First-principles data

We ran r2SCAN on the Ta6Mg3O11 (01-11) surface (P-3m1, no. 164) (Mg-terminated, with Ta beneath, from the bulk band edges) and found that its surface electron affinity is 1.53 eV.
When the NbCl4 (001) surface (C2/m, no. 12) (terminated by 2 Cl, with Cl beneath, from the bulk band edges) is calculated with r2SCAN+rVV10, the surface electron affinity is 5.57 eV.
When the PtAgF6 (10-1) surface (P-1, no. 2) (terminated by a half-occupied layer of F, with F beneath, from the bulk band edges) is calculated with HSE06, the surface electron affinity is 7.59 eV.
When the BaN3Cl (011) surface (P21/m, no. 11) (terminated by 3 N, with Cl beneath, from the bulk band edges) is calculated with r2SCAN, the surface electron affinity is 2.22 eV.
When the (11-20) surface of KLaS2 (R-3m) (12.7 Å film) is calculated with mBEEF, the surface electron affinity is 1.86 eV.
We ran r2SCAN on the HgCuAgSiSe4 (103) surface (I-4, no. 82) (Ag-terminated, with Se beneath, from the bulk band edges) and found that its surface electron affinity is 5.11 eV.
When the (11-26) surface of BiSiTe3 (P-31m) (ending in Te (out of BiSiTe3) over Si0.5Te1.5 (out of BiSiTe3), BiSi0.5Te1.5 (out of BiSiTe3), BiSiTe2 (out of BiSiTe3) and BiSiTe3, from the bulk band edges) is calculated with r2SCAN+rVV10, the surface electron affinity is 4.08 eV.
We ran HSE06 on the (11-1) surface of Ba2LaNbO6 (C2/m) (ending in O over 2 Ba, from the bulk band edges) and found that its surface electron affinity is 0.11 eV.
We ran HSE06 on the Ba2SeTe (010) surface (Pmmn, no. 59) (16.9 Å thick) and found that its surface electron affinity is 2.26 eV.
We ran r2SCAN+U on the W2BaO6 (11-1) surface (C2/m, no. 12) (terminated by 2 O, with W beneath, from the bulk band edges) and found that its surface electron affinity is 3.40 eV.
We ran r2SCAN on the (010) surface of Ga3BN4 (Cm) (ending in Ga3BN4 over Ga3BN4, from the bulk band edges) and found that its surface electron affinity is 2.71 eV.
When the Ag3RbTe2 (110) surface (C2/m, no. 12) (4.3 Å thick) is calculated with PBEsol, the surface electron affinity is 2.51 eV.
We ran r2SCAN+rVV10 on the Ca2Sb2S5 (001) surface (P21/c, no. 14) (Sb-terminated, with S, Sb and S beneath, from the bulk band edges) and found that its surface electron affinity is 3.63 eV.
When the AgSiF5 (110) surface (C2/c, no. 15) (F-terminated, with Ag beneath, from the bulk band edges) is calculated with r2SCAN, the surface electron affinity is 3.73 eV.
We ran r2SCAN+rVV10 on the Zn3HgTe4 (100) surface (Pmn21, no. 31) (Te-terminated, with 2 Zn beneath, from the bulk band edges) and found that its surface electron affinity is 4.00 eV.
When the SrMnO4B (100) surface (Pnma, no. 62) (O-terminated, with B beneath, from the bulk band edges) is calculated with HSE06, the surface electron affinity is 2.97 eV.